{"formula": "gallium aluminum arsenide GaAl3As4", "sg": "#8", "xc": "DFT-LDA", "unit cell volume [Å³]": 358.2, "number of formula units Z": 2}
{"formula": "KBa7Fe2Ti3Nb3O24", "sg": "R3m", "xc": "r2SCAN+U", "unit cell volume (hexagonal axes) [Å³]": 1579, "number of formula units Z": 3}
{"formula": "Ga4N2PAs", "sg": "I-42m", "xc": "r2SCAN+SOC", "unit cell volume (Z = 2) [Å³]": 254.8}
{"formula": "NbPt2S2Se4", "sg": "#156", "xc": "GFN1-xTB (tight binding)", "unit cell volume (9 atoms) [Å³]": 156.4}
{"formula": "intermetallic Mn2CoZn", "sg": "#99", "xc": "r2SCAN meta-GGA", "unit cell volume (4 atoms) [Å³]": 52.12}
{"formula": "ordered FeSn0.5Si0.5", "sg": "#187", "xc": "PET-OMat-S (machine-learned potential)", "unit cell volume [Å³]": 184.8, "number of atoms in the cell": 12, "volume per atom [Å³]": 15.40}
{"formula": "lutetium fluoride LuF3", "sg": "#164", "xc": "PBEsol+D3(BJ)", "unit cell volume [Å³]": 54.24, "number of atoms in the cell": 4, "volume per atom [Å³]": 13.56}
{"formula": "intermetallic ZnSc2In", "sg": "#47", "xc": "HSE12s", "unit cell volume [Å³]": 82.70, "number of formula units Z": 1}
{"formula": "barium zirconium tin oxide Ba2ZrSnO6", "sg": "#123", "xc": "GGA-PBE", "unit cell volume [Å³]": 149.4, "number of atoms in the cell": 10}
{"formula": "AlPS4", "sg": "#82", "xc": "MACE-MPA-0 (machine-learned potential)", "unit cell volume (Z = 2) [Å³]": 280.9}
{"formula": "Tl4CdI6", "sg": "P4/mnc", "xc": "HSE06+D3", "unit cell volume (Z = 2) [Å³]": 775.3, "volume per atom [Å³]": 35.24}
{"formula": "cesium potassium chromium fluoride CsKCrF6", "sg": "#216", "xc": "CHGNet 0.3.0 (machine-learned potential)", "unit cell volume [Å³]": 692.1, "number of atoms in the cell": 36}
{"formula": "GeSb2Se2Te2", "sg": "#160", "xc": "DFT-LDA", "unit cell volume (hexagonal axes) [Å³]": 551.5, "number of atoms in the cell": 21}
{"formula": "zirconium tin oxide Zr2SnO3", "sg": "#187", "xc": "GGA-PBEsol", "unit cell volume [Å³]": 83.67, "number of formula units Z": 1}
{"formula": "WRe2S2Se2Te2", "sg": "P3m1", "xc": "rVV10", "unit cell volume [Å³]": 395.1, "number of atoms in the cell": 18}
{"formula": "ScInAl2N4", "sg": "Cm", "xc": "HSE12s", "unit cell volume [Å³]": 160.7, "number of formula units Z": 2}
{"formula": "thallium bismuth tin sulfide Tl2Bi2SnS6", "sg": "#162", "xc": "r2SCAN+rVV10", "unit cell volume (11 atoms) [Å³]": 301.6}
{"formula": "intermetallic Ca2Rh", "sg": "#140", "xc": "r2SCAN+SOC", "unit cell volume [Å³]": 308.1, "number of atoms in the cell": 12}
{"formula": "SrSbO3", "sg": "#12", "xc": "r2SCAN meta-GGA", "unit cell volume [Å³]": 286.6, "number of atoms in the cell": 20}
{"formula": "lime (CaO)", "xc": "GGA-PBE", "unit cell volume (Z = 4) [Å³]": 112.3}
{"formula": "cesium thallium cadmium antimonide CsTlCd2Sb2", "sg": "#164", "xc": "GGA-PBEsol", "unit cell volume (6 atoms) [Å³]": 196.0}
{"formula": "lithium silver telluride Li4Ag2Te3", "sg": "#164", "xc": "r2SCAN+D4", "unit cell volume (Z = 1) [Å³]": 209.6}
{"formula": "AlScN2", "sg": "C2/m", "xc": "GGA-PBE", "unit cell volume (16 atoms) [Å³]": 161.7}
{"formula": "thallium thorium plutonium selenide Tl2ThPuSe4", "sg": "#10", "xc": "r2SCAN+rVV10", "unit cell volume (Z = 1) [Å³]": 243.0}